{"compound": "CuHgSeBr", "space_group": "Pmma", "method": "r2SCAN+D4", "minimum energy spacing between the highest and second-highest valence bands near the band edge [eV]": 0.00, "effective hole mass mh* along the direction of smallest mass [mₑ]": 0.93, "highest hole effective mass in any crystal direction [mₑ]": 28.25, "separation ΔE between the top valence band and the next lower band at the hole band edge [eV]": 0.15, "max(⟨me*⟩, ⟨mh*⟩) [mₑ]": 2.14}
{"compound": "double perovskite CrCa2SbO6", "method": "r2SCAN+U", "minimum energy spacing between the highest and second-highest valence bands near the band edge [eV]": 0.00, "effective hole mass mh* along the direction of smallest mass [mₑ]": 2.45, "highest hole effective mass in any crystal direction [mₑ]": 2.93, "separation ΔE between the top valence band and the next lower band at the hole band edge [eV]": 0.00, "absolute CBM offset between spin channels [eV]": 0.49, "energy separation between the VBM and the opposite-spin valence band edge [eV]": 1.30}
{"compound": "ordered GeTe0.8Se0.2", "space_group": "R3m", "method": "r2SCAN+D4", "minimum energy spacing between the highest and second-highest valence bands near the band edge [eV]": 0.09, "effective hole mass mh* along the direction of smallest mass [mₑ]": 0.37, "highest hole effective mass in any crystal direction [mₑ]": 1.14, "separation ΔE between the top valence band and the next lower band at the hole band edge [eV]": 0.27, "n-type Fermi surface complexity factor Nv*K*": 9.2}
{"compound": "double perovskite MnNiTl2O6", "method": "r2SCAN+U", "minimum energy spacing between the highest and second-highest valence bands near the band edge [eV]": 0.00, "effective hole mass mh* along the direction of smallest mass [mₑ]": 0.90, "highest hole effective mass in any crystal direction [mₑ]": 9.73, "separation ΔE between the top valence band and the next lower band at the hole band edge [eV]": 0.18, "absolute CBM offset between spin channels [eV]": 0.05, "energy separation between the VBM and the opposite-spin valence band edge [eV]": 0.50}
{"compound": "rhombohedral BiI3", "method": "r2SCAN+D4", "minimum energy spacing between the highest and second-highest valence bands near the band edge [eV]": 0.01, "effective hole mass mh* along the direction of smallest mass [mₑ]": 2.13, "highest hole effective mass in any crystal direction [mₑ]": 2.78, "separation ΔE between the top valence band and the next lower band at the hole band edge [eV]": 0.20, "limited conduction-band density-of-states mass [mₑ]": 1.55}
{"compound": "Cd7Se6Br2", "space_group": "P-4m2", "method": "r2SCAN+D4", "minimum energy spacing between the highest and second-highest valence bands near the band edge [eV]": 0.00, "effective hole mass mh* along the direction of smallest mass [mₑ]": 0.71, "highest hole effective mass in any crystal direction [mₑ]": 18.46, "separation ΔE between the top valence band and the next lower band at the hole band edge [eV]": 0.00, "mean in-plane effective mass of electrons me* [mₑ]": 0.14}
{"compound": "alpha-GeSe", "space_group": "Pnma", "method": "r2SCAN+D4", "minimum energy spacing between the highest and second-highest valence bands near the band edge [eV]": 0.62, "effective hole mass mh* along the direction of smallest mass [mₑ]": 0.66, "highest hole effective mass in any crystal direction [mₑ]": 1.65, "separation ΔE between the top valence band and the next lower band at the hole band edge [eV]": 0.96, "mean in-plane effective mass of electrons me* [mₑ]": 1.01}
{"compound": "BiI2Br", "space_group": "Pnma", "method": "r2SCAN+D4", "minimum energy spacing between the highest and second-highest valence bands near the band edge [eV]": 0.00, "effective hole mass mh* along the direction of smallest mass [mₑ]": 0.64, "highest hole effective mass in any crystal direction [mₑ]": 32.42, "separation ΔE between the top valence band and the next lower band at the hole band edge [eV]": 0.06, "limited conduction-band density-of-states mass [mₑ]": 1.19}
{"compound": "HgIBr", "space_group": "P42mc", "method": "r2SCAN+D4", "minimum energy spacing between the highest and second-highest valence bands near the band edge [eV]": 0.00, "effective hole mass mh* along the direction of smallest mass [mₑ]": 1.08, "highest hole effective mass in any crystal direction [mₑ]": 2.21, "separation ΔE between the top valence band and the next lower band at the hole band edge [eV]": 0.00, "avg. intralayer hole eff. mass [mₑ]": 1.08, "absolute CBM offset between spin channels [eV]": 0.00}